Calculated properties

MACE-MPA-0 (machine-learned potential) predicts that Ga2Al4PAs5 [P3m1] has a cell volume V (Z = 1) of 277.2 Å³ and a volume per atom of 23.10 Å³.
r2SCAN predicts that the sodium copper antimonide Na3Cu3Sb2 [R-3m] has a cell volume V (hexagonal axes) of 533.8 Å³, a number of atoms in the cell of 24 and a volume per atom of 22.24 Å³.
r2SCAN gives the gallium aluminum arsenide GaAlAs2 [P21/m] a cell volume V of 186.9 Å³ and a number of formula units Z of 2.
MACE-MPA-0 (machine-learned potential) predicts that the chromium boride CrB4 [Immm] has a cell volume V (Z = 2) of 75.25 Å³.
r²SCAN+rVV10 predicts that Ag(C8H6ON4S)(PF6) [Cm] has a cell volume V (56 atoms) of 588.6 Å³.
r²SCAN+SOC gives the potassium barium tantalum oxide K2BaTa2O7 [I4/mmm] a cell volume V (Z = 2) of 353.1 Å³ and a volume per atom of 14.71 Å³.
N12 gives BaSb2O6 [Pbam] a cell volume V of 241.9 Å³ and a number of formula units Z of 2.
PET-OMat-S (machine-learned potential) predicts that ReBC [P63mc] has a cell volume V of 52.53 Å³ and a number of atoms in the cell of 6.
r2SCAN gives the Ti-Co compound Ti3Co [C2/m] a cell volume V of 118.4 Å³ and a number of atoms in the cell of 8.
PBE+D3(BJ) predicts that SiO2 [P1] has a cell volume V (12 atoms) of 204.3 Å³ and a volume per atom of 17.02 Å³.
SevenNet-0 (machine-learned potential) gives Sn2GePb [P3m1] a cell volume V of 140.9 Å³, a number of atoms in the cell of 4 and a volume per atom of 35.22 Å³.
MACE-MPA-0 (machine-learned potential) predicts that the Ni-Cu-Al compound NiCuAl2 [P-6m2] has a cell volume V of 51.67 Å³ and a number of formula units Z of 1.
HSE06 predicts that La2Se2S [Pnma] has a cell volume V of 540.8 Å³, a number of atoms in the cell of 20 and a volume per atom of 27.04 Å³.
vdW-DF predicts that the magnesium zinc oxide Mg2ZnO3 [P21/m] has a cell volume V (12 atoms) of 121.9 Å³.
HSE06 gives InSb3(PO4)6 [Pc] a cell volume V of 874.5 Å³ and a number of formula units Z of 2.
PBEsol predicts that tetragonal TlInSe2 [I4/mcm] has a cell volume V (Z = 4) of 434.4 Å³ and a volume per atom of 27.15 Å³.
RPBE predicts that the strontium hafnium antimonide SrHfSb6 [Cm] has a cell volume V of 491.8 Å³ and a number of atoms in the cell of 16.
AM05 gives hexagonal close-packed La a cell volume V (2 atoms) of 70.17 Å³.
r2SCAN gives the calcium nickel sulfide Ca4NiS6 [R-3c] a cell volume V (hexagonal axes) of 1389 Å³ and a number of formula units Z of 6.
PBEsol predicts that Hg5S4Te [R3m] has a cell volume V (hexagonal axes) of 811.5 Å³ and a number of formula units Z of 3.
r2SCAN gives K2TeI4 [I4/mmm] a cell volume V of 631.5 Å³, a number of formula units Z of 2 and a volume per atom of 45.10 Å³.
r2SCAN gives A15 V3Pt [Pm-3n] a cell volume V (8 atoms) of 110.2 Å³.
HSE06 gives the Rh-Cu compound RhCu5 [R32] a cell volume V (hexagonal axes, 18 atoms) of 222.2 Å³.
HSE06 gives the strontium niobium oxide SrNb2O6 [P-3] a cell volume V (9 atoms) of 129.8 Å³.